Computed values

compound  symmetry  measured  method  result
niobium sulfide (Nb3S)  I-42m  -  r2SCAN  G-modulus 86.8 GPa; Young's modulus 227 GPa; Poisson's ratio 0.31; theoretical density 7.93 g/cm³; bulk modulus under hydrostatic loading 197 GPa; universal anisotropy index A^U 0.06
magnesium ruthenium rhodium silicide (MgRuRhSi)  F-43m  -  r2SCAN  G-modulus 108 GPa; Young's modulus 277 GPa; Poisson's ratio 0.28; theoretical density 8.12 g/cm³; bulk modulus under hydrostatic loading 209 GPa; universal anisotropy index A^U 0.14
UBC  Cmcm  -  r2SCAN  G-modulus 142 GPa; Young's modulus 339 GPa
ZnCu2SiTe2Se2  Fmm2  -  r2SCAN  G-modulus 29.0 GPa; Young's modulus 75.4 GPa; Poisson's ratio 0.30; theoretical density 5.53 g/cm³; bulk modulus under hydrostatic loading 62.5 GPa; universal anisotropy index A^U 0.74
silver magnesium fluoride (AgMg2F6)  C2/m  -  r2SCAN  G-modulus 28 GPa; Young's modulus 75 GPa
La-Pd-Sn compound La2Pd2Sn  P4/mbm  -  r2SCAN  G-modulus 29.3 GPa; Young's modulus 78.2 GPa; Poisson's ratio 0.34; theoretical density 8.17 g/cm³; bulk modulus under hydrostatic loading 79.4 GPa; universal anisotropy index A^U 0.18
Mg-Ga-Bi compound Mg6Ga5Bi  Cmmm  -  r2SCAN  G-modulus 15.1 GPa; Young's modulus 41.2 GPa; Poisson's ratio 0.36; theoretical density 4.88 g/cm³; bulk modulus under hydrostatic loading 50.5 GPa; universal anisotropy index A^U 1.1
Y-Sc-Hg compound YScHg  P2_1/m  -  r2SCAN  G-modulus 29.9 GPa; Young's modulus 78.5 GPa; Poisson's ratio 0.31; theoretical density 7.29 g/cm³; bulk modulus under hydrostatic loading 69.3 GPa; universal anisotropy index A^U 1.2
iron osmium oxide (FeOsO4)  P-42_1m  -  r2SCAN  G-modulus 95 GPa; Young's modulus 250 GPa
Ca2B8O15H2  P-1  -  r2SCAN  G-modulus 36.1 GPa; Young's modulus 90.6 GPa; Poisson's ratio 0.25; theoretical density 2.58 g/cm³; bulk modulus under hydrostatic loading 53.2 GPa; universal anisotropy index A^U 2.0
TaBS  R-3m  -  r2SCAN+rVV10  G-modulus 54.1 GPa; Young's modulus 134 GPa; Poisson's ratio 0.24; theoretical density 8.85 g/cm³; bulk modulus under hydrostatic loading 63.9 GPa; universal anisotropy index A^U 6.3
Fe-Co-Rh compound Fe4CoRh  C2/m  -  r2SCAN  G-modulus 92.0 GPa; Young's modulus 239 GPa; Poisson's ratio 0.30; theoretical density 8.72 g/cm³; bulk modulus under hydrostatic loading 195 GPa; universal anisotropy index A^U 0.71
hafnium zirconium carbide (HfZr2C3)  P-3m1  -  r2SCAN  G-modulus 179 GPa; Young's modulus 428 GPa; Poisson's ratio 0.20; theoretical density 8.53 g/cm³; bulk modulus under hydrostatic loading 235 GPa; universal anisotropy index A^U 0.01
Sr2As2S5  Pca21  -  r2SCAN+rVV10  G-modulus 20 GPa; Young's modulus 50 GPa
ordered NiGa0.2Al0.8  P4/mmm  -  r2SCAN  G-modulus 77.6 GPa; Young's modulus 203 GPa; Poisson's ratio 0.31; theoretical density 6.65 g/cm³; bulk modulus under hydrostatic loading 178 GPa; universal anisotropy index A^U 2.1
CaTeO4 (calcium tellurate)  P2/c  -  r2SCAN  G-modulus 51.9 GPa; Young's modulus 134 GPa; Poisson's ratio 0.29; theoretical density 4.88 g/cm³; bulk modulus under hydrostatic loading 106 GPa; universal anisotropy index A^U 1.3
scandium tantalum boride (ScTa4B6)  Cmmm  -  r2SCAN  G-modulus 228 GPa; Young's modulus 537 GPa; Poisson's ratio 0.18; theoretical density 11.6 g/cm³; bulk modulus under hydrostatic loading 275 GPa; universal anisotropy index A^U 0.10
CuPdPt2O4  P2/m  -  r2SCAN+U  G-modulus 43 GPa; Young's modulus 120 GPa
lanthanum cobalt silicide (LaCo2Si)  Cmcm  -  r2SCAN  G-modulus 46.9 GPa; Young's modulus 122 GPa; Poisson's ratio 0.30; theoretical density 6.90 g/cm³; bulk modulus under hydrostatic loading 104 GPa; universal anisotropy index A^U 0.35
ReNbCrBa2KO9  P3m1  -  r2SCAN  G-modulus 107 GPa; Young's modulus 267 GPa
Nb5CrC5  Cm  -  r2SCAN  G-modulus 157 GPa; Young's modulus 387 GPa
Ti-Zn compound Ti5Zn  Cmmm  -  r2SCAN  G-modulus 54.3 GPa; Young's modulus 140 GPa; Poisson's ratio 0.29; theoretical density 5.04 g/cm³; bulk modulus under hydrostatic loading 108 GPa; universal anisotropy index A^U 2.0
lanthanum nickel ruthenium antimonide (La2Ni3RuSb4)  P-4m2  -  r2SCAN  G-modulus 43.4 GPa; Young's modulus 115 GPa; Poisson's ratio 0.32; theoretical density 8.38 g/cm³; bulk modulus under hydrostatic loading 108 GPa; universal anisotropy index A^U 0.14
CoWY2Si2C  Cm  -  r2SCAN  G-modulus 67.6 GPa; Young's modulus 173 GPa; Poisson's ratio 0.28; theoretical density 7.02 g/cm³; bulk modulus under hydrostatic loading 131 GPa; universal anisotropy index A^U 0.70
scandium rhodium arsenide (ScRhAs)  P-62m  -  r2SCAN  G-modulus 66.2 GPa; Young's modulus 174 GPa; Poisson's ratio 0.32; theoretical density 7.55 g/cm³; bulk modulus under hydrostatic loading 158 GPa; universal anisotropy index A^U 0.12
Ni5SiB2  I4/mcm  -  r2SCAN  G-modulus 54 GPa; Young's modulus 150 GPa
Os2TiSi  Fm-3m  -  r2SCAN  G-modulus 157 GPa; Young's modulus 400 GPa
cubic yttria  Ia-3  shear modulus 65.5 GPa (cubic, polycrystal, 298 K, resonance), Young's modulus 179 GPa (cubic, ceramic)  r2SCAN  G-modulus 66 GPa; Young's modulus 173 GPa
YRuRhB2  I-4m2  -  r2SCAN  G-modulus 83.0 GPa; Young's modulus 205 GPa; Poisson's ratio 0.23; theoretical density 7.37 g/cm³; bulk modulus under hydrostatic loading 120 GPa; universal anisotropy index A^U 1.6
magnesium iridium oxide (MgIrO4)  P2_1/c  -  r2SCAN  G-modulus 78.7 GPa; Young's modulus 204 GPa; Poisson's ratio 0.30; theoretical density 7.18 g/cm³; bulk modulus under hydrostatic loading 166 GPa; universal anisotropy index A^U 3.0
titanium gallium antimonide (Ti10Ga3Sb3)  Fmm2  -  r2SCAN  G-modulus 74 GPa; Young's modulus 187 GPa
ullmannite-type PdSbTe  -  -  PBEsol  G-modulus 37 GPa; Young's modulus 98 GPa